Calculated properties

According to DFT-r2SCAN, tetragonal Cu2 Ga2 Sr1 (I4/mmm) has a crystal density of 6.20 g/cm3, an E_coh per atom of 3.37 eV per atom and a N(EF) of 0.507 per eV per atom.
According to DFT-r2SCAN, monoclinic Cu5 La5 Ni2 (C2/m) has a Drude plasma energy ħΩ_p of 2.98 eV, a root-mean-square Fermi velocity of 3.14 ×10⁵ m/s, a product of resistivity and mean free path of 18.6 ×10⁻¹⁶ Ω m², a minimum plasma frequency of 2.46 eV, a maximum Drude plasma frequency of 3.47 eV and a ρλ product along the best axis of 14.0 ×10⁻¹⁶ Ω m².
At the DFT-r2SCAN level, triclinic La5 P2 S4 Y1 (P1) shows a mean La–neighbor distance (6 nearest neighbors) of 2.962 Å.
At the DFT-r2SCAN level, trigonal Ca1 Ga2 Pd2 Sc1 (P-3m1) shows a product of resistivity and electron mean free path along the least favourable axis of 17.8 ×10⁻¹⁶ Ω m².
At the DFT-r2SCAN level, triclinic Hf11 O24 Pd1 (P1) shows a bulk modulus B0 of 224 GPa.
According to r²SCAN+rVV10, monoclinic C₁₀H₁₄N₈NiO₂ (C2/m) has a magnetic moment of 0.1 μB/atom.
At the DFT-r2SCAN level, ScZrCS (P-6m2) shows an ε1 at 633 nm of 11 and an imaginary permittivity ε″ at 633 nm of 9.3.
At the DFT-r2SCAN level, orthorhombic Al3 Co2 La5 (Cmcm) shows a volume-normalised absorption cross-section of a small spherical particle in water over 400–700 nm of 16 μm²/μm³ and a volume-normalised absorption cross-section of a small spherical particle in water over 700–1350 nm of 4.5 μm²/μm³.
According to DFT-r2SCAN, AgPtF6 (P-1) has a magnetic moment of 0.0 μB/atom.
According to DFT-r2SCAN, tetragonal La1 Rh2 Sn2 (P4/nmm) has an imaginary part of the dielectric constant due to interband transitions at 0.5 eV of 66, an imaginary part of the dielectric constant due to interband transitions at 0.75 eV of 54, an imaginary part of the dielectric constant due to interband transitions at 1 eV of 35, an imaginary part of the dielectric constant due to interband transitions at 1.25 eV of 21, an imaginary part of the dielectric constant due to interband transitions at 1.5 eV of 16 and an imaginary part of the dielectric constant due to interband transitions at 2 eV of 15.
At the DFT-r2SCAN level, tetragonal Co2 Cs1 S2(101) surface (I4/mmm) (d_slab = 3.6 Å) shows a D(E) averaged from about 0.2 eV below to about 0.2 eV above EF of 0.307 states/eV per atom, a spin polarisation near the Fermi level of -6.65 % and a maximum local spin moment of 1.446 μB.
According to DFT-r2SCAN, tetragonal Al3 Co1 Mn2 (P4/mmm) has a product of resistivity and electron mean free path along the least favourable axis of 23.2 ×10⁻¹⁶ Ω m².
At the BEEF-vdW level, a neutral Al vacancy (4-fold site) in LaAl4 (I4/mmm) (25-atom cell, La-rich) shows a formation enthalpy of 0.1 eV.
According to r²SCAN+rVV10, tetragonal Ba1 Pa1 Rb1 Se4 (I4mm) has a main component Vzz of the EFG tensor at Rb of -1.31 ×10²¹ V/m², an asymmetry parameter η of the Rb EFG tensor of 0.00, an absolute value of the nuclear quadrupole coupling constant of rubidium of 4.24 MHz, a highest Rb NQR frequency of 2.12 MHz, a main component Vzz of the EFG tensor at Ba of -5.53 ×10²¹ V/m² and an asymmetry parameter η of the Ba EFG tensor of 0.00.
According to DFT-HSE06, trigonal Al4 Ga2 P3 Sb3 (P3m1) (in the unit cell of Ga₂Al₄P₃As₃) has a calculated lowest direct bandgap of 0.518 eV.
At the DFT-r2SCAN level, tetragonal Si2 Te1 Ti5 (I4/mcm) shows a main component Vzz of the EFG tensor at Si of 2.47 ×10²¹ V/m², an asymmetry parameter η of the Si EFG tensor of 0.22, a main component Vzz of the EFG tensor at Te of 9.10 ×10²¹ V/m² and an asymmetry parameter η of the Te EFG tensor of 0.00.
According to DFT-r2SCAN, orthorhombic Sc3 Sn1 Zn2 (Cmmm) has a 44 component of the elastic stiffness tensor in Voigt notation of 64.4 GPa, a 55 component of the elastic stiffness tensor in Voigt notation of 69.8 GPa and a 66 component of the elastic stiffness tensor in Voigt notation of 12.2 GPa.
According to DFT-HSE06, monoclinic Cu1 O8 Rh3 Sr2 (Cm) has a calculated minimum direct energy gap of 0.93 eV.
According to DFT (LDA), orthorhombic Cu1 Ge4 Hf2(021) surface (Cmcm) has a work function Φ of 4.7 eV.
According to DFT-HSE06, rhombohedral Ag3 Cs2 F12 Na1 (R-3) has a calculated VBM–CBM gap of 3.9 eV.
According to r²SCAN+rVV10, monoclinic C₁₃H₁₃ClN₂O₃ (P2₁) has a ΔHf of -0.3 eV per atom.
According to DFT-r2SCAN, cubic B1 Ir6 Sn2 (Fm-3m) has a mean atomic volume of 15 Å^3/atom.
At the DFT-r2SCAN level, tetragonal Al1 Ge4 La2 Pt3 (P-4m2) shows an average QTAIM atomic volume of La of 21.2 Å³, an average QTAIM atomic volume of Pt of 23.7 Å³, an average QTAIM atomic volume of Al of 9.8 Å³ and an average QTAIM atomic volume of Ge of 18.1 Å³.
According to r²SCAN+rVV10, ZrSe₃(101) [P2₁/m] deposited on InS(100) [Pnnm] has a work of interfacial separation of 0.232 J/m2, a shortest interfacial contact distance of 2.62 Å and an interface dipole (ID) of -0.801 eV.